First-principles data

At the OFR2 level, intermetallic TaRhCuPt3 (R3m) shows a N(E) within ~0.4 eV of EF of 0.774 states/eV per atom.
According to DFT (r2SCAN), As2BaO8Sn (C2/m) has a volume per atom of 15.2 Å³ per atom.
According to DFT (r2SCAN), Au substituting for Al in Ti4AlN3 (P63/mmc) (16.7% Au) has a lattice constant a of 2.989 Å, a cell parameter along the c axis of 23.44 Å, a mean dopant-site bond length (CN = 12) of 2.926 Å and a change in cell volume per atom of 0.385 %.
According to DFT (r2SCAN), intermetallic FeCo2 (P4/mmm) has a λ_dip (reflectance) of 510 nm and a dip reflectivity R_dip of 48 %.